Calculations on Sc3Au4 (space group I4/mmm) with r2SCAN yield a ⟨V_Bader⟩(Sc) of 11.9 Å^3 and a ⟨V_Bader⟩(Au) of 24.8 Å^3.

With r2SCAN+rVV10, we obtain for Sc4TiVPt6 (space group C2/m) a cell volume per atom of 16.7 A^3/atom.

Calculations on a sheet of V2MnBr6 (space group C2/m) (2 layers) with r2SCAN+rVV10 (remark: not the ground state) yield a magnetic moment per atom of 1.22 μB per atom.

With r2SCAN+SOC, we obtain for holes in Ba2ZnUO6 (space group Fm-3m) a thermopower at 300 K for a doping level of 1e+18 cm⁻³ of 666 uV/K, a thermopower at 300 K for a doping level of 1e+19 cm⁻³ of 468 uV/K, a thermopower at 300 K for a doping level of 1e+20 cm⁻³ of 275 uV/K and a thermopower at 300 K for a doping level of 1e+21 cm⁻³ of 113 uV/K.

Calculations on Cu vacancy in Cu2ZnSiTe2S2 (space group C2) (in the growth that favours it most) with r2SCAN with HSE06 band edges yield a formation energy (charge 0, Fermi level at VBM) of 0.78 eV and a formation energy (charge -1, Fermi level at VBM) of 0.85 eV.

With r2SCAN, we obtain for CuMg3Y4 (space group P4/mmm) an incompressibility of 48 GPa.

With r2SCAN+rVV10, we obtain for La3AsS6 (space group Cmc2_1) a La 5d PDOS per atom integrated over occupied states of 1.7, a La 4f PDOS per atom integrated over occupied states of 0.2, a centroid of the occupied La 4f PDOS (E_VBM = 0) of -1.31 eV, an As 4s PDOS per atom integrated over occupied states of 1.8, a centroid of the occupied As 4s PDOS (E_VBM = 0) of -10.29 eV and an As 4p PDOS per atom integrated over occupied states of 2.6.

With r2SCAN, we obtain for GdPbF5 (space group C2/c) an opposite-spin valence band edge below the VBM of 0.07 eV and an opposite-spin CBM relative to the overall CBM of 0.06 eV.

Calculations on IrP3(110) (Im-3)/InGaSb2(100) (P-4m2) [zincblende (110)] with r2SCAN+rVV10 with HSE06 band edges yield a valence band offset ΔEv (positive if lower in InGaSb2) of 0.417 eV and a conduction band offset ΔEc (positive if lower in InGaSb2) of 1.00 eV.

Calculations on HfMnN2 (space group I4_1/amd) with r2SCAN yield an imaginary part of the interband dielectric function at 0.5 eV of 4.6, an imaginary part of the interband dielectric function at 0.75 eV of 5.8, an imaginary part of the interband dielectric function at 1 eV of 1.6, an imaginary part of the interband dielectric function at 1.25 eV of 2.1, an imaginary part of the interband dielectric function at 1.5 eV of 2.5 and an imaginary part of the interband dielectric function at 2 eV of 3.0.

With r2SCAN+rVV10, we obtain for Sc2Te (space group P4/nmm) a calculated electronic band gap of 0.00 eV.

With r2SCAN, we obtain for FeSr2N2 (space group P-1) an elastic constant C24 of -0.4 GPa, an elastic constant C25 of 1.4 GPa, an elastic constant C26 of -10.6 GPa, an elastic constant C34 of 1.1 GPa, an elastic constant C35 of -7.1 GPa and an elastic constant C36 of 2.7 GPa.

Calculations on indium manganite (MnInO3) (space group P6_3cm) (T = 600 K) with r2SCAN+U yield a Λ_median of heat-carrying phonons of 13 nm, a median velocity of the phonons responsible for heat conduction of 3.0 km/s and a thermal-conductivity-weighted median phonon lifetime of 4.1 ps.

Calculations on Pd2B(110) (Pnnm) on CaZn2As2(0001) (P-3m1) with r2SCAN+rVV10 with HSE06 band edges (remark: this method failed a lab check: a barrier's change between two metals on one substrate) yield an n-SBH of 1.18 eV and a p-SBH of 0.0327 eV.

Calculations on BeNa2B2O5 (space group C2/c) with HSE06 yield a calculated smallest valence-to-conduction band separation at the same k-point of 6.81 eV and a calculated E_gap with SO coupling of 6.76 eV.

With r2SCAN, we obtain for pseudocubic Si3P4 (space group P-43m) (remark: signs depend on the cell's orientation) an e14 component of the piezoelectric stress tensor of 0.10 C/m2.